Calculated properties

MgZn₂Cl₆ [C2/m] by r2SCAN+rVV10 -> cell volume V 384.0 Å³, number of formula units Z 2
Ca2GeO4 [P21/c] by MACE-MPA-0 (machine-learned potential) -> unit-cell volume 417.9 Å³, number of atoms in the cell 28, volume per atom 14.92 Å³
HfNb₂CN₂ [P3m1] by r2SCAN meta-GGA -> unit-cell volume (Z = 1) 67.27 Å³, volume per atom 11.21 Å³
Ti₃V₂Si₃ [P6₃/mcm] by r2SCAN meta-GGA -> unit cell volume 228.1 Å³, number of atoms in the cell 16
ZrTiN₂ [P-3m1] by HSE06 hybrid DFT -> cell volume V 84.92 Å³, number of formula units Z 2, volume per atom 10.62 Å³
TiZn3 [P4/mmm] by SevenNet-0 (machine-learned potential) -> unit-cell volume 60.35 Å³, number of atoms in the cell 4
Cd₆Te₄SSe [Cm] by PET-OMat-S (machine-learned potential) -> unit cell volume (24 atoms) 800.8 Å³
Sr4CdCuP2As2 [Pm] by MACE-MPA-0 (machine-learned potential) -> conventional cell volume 291.1 Å³, number of formula units Z 1, volume per atom 29.11 Å³